Computed values

r2SCAN+rVV10 gives SmSnBi (space group Cmcm) a formation energy of -0.78 eV per atom.